With hybrid DFT (HSE06), we obtain for the (101) surface plane of Th2N2Te (space group I4/mmm, #139) (top layer Th, then N, from the bulk band edges) a surface electron affinity of 0.90 eV.

Calculations on Au2SiSb (space group R3m, #160) (on the lattice of Au2GaSb) with DFT (PBEsol) yield an avg. NN distance r_NN of 2.688 Å and a mean bond length between the Si site and its 6 nearest neighbours of 2.633 Å.

With DFT (LDA), we obtain for CsInS2 (space group I-4m2, #119) a cell volume per atom of 27.5 Å3/atom.

With r2SCAN+SOC, we obtain for electrons in Y2TiSnO7 (space group Imma) a S at carrier concentration 1e+18 cm⁻³ and T = 300 K of -581 μV K⁻¹, a S at carrier concentration 1e+19 cm⁻³ and T = 300 K of -384 μV K⁻¹, a S at carrier concentration 1e+20 cm⁻³ and T = 300 K of -198 μV K⁻¹ and a S at carrier concentration 1e+21 cm⁻³ and T = 300 K of -73 μV K⁻¹.

Calculations on a Cd vacancy defect in stannite Cu2CdGeSe4 (space group I-42m, #121) with r2SCAN with HSE06 band edges (remark: further charges may be stable) yield a (-/0) level relative to the valence band maximum of 0.05 eV, a (-/0) level's depth below the conduction band minimum of 0.80 eV, a (2-/-) level relative to the valence band maximum of 0.20 eV and a (2-/-) level's depth below the conduction band minimum of 0.65 eV.

In experiments on GeS (Pnma), the bulk modulus is 40.7 GPa (alpha-SnS type). Calculations on α-GeS with r2SCAN+D4 yield a bulk modulus B_0 of 30 GPa.

Calculations on WPt2Au (space group P4/mmm, #123) with DFT (r2SCAN) yield a 400–700 nm absorption cross section per volume of a sphere in water in the small-particle limit of 11 μm²/μm³ and a 700–1350 nm absorption cross section per volume of a sphere in water in the small-particle limit of 4.0 μm²/μm³.

Calculations on a Mg antisite on the Ge site in olivine-type Mg2GeSe4 (in the growth that favours it most) with r2SCAN with HSE06 band edges (remark: further charges may be stable) yield an E_form at the VBM (q = +2) of 0.96 eV, an E_form at the VBM (q = +1) of 1.94 eV, an E_form at the VBM (q = 0) of 2.33 eV, an E_form at the VBM (q = -1) of 2.99 eV and an E_form at the VBM (q = -2) of 3.96 eV.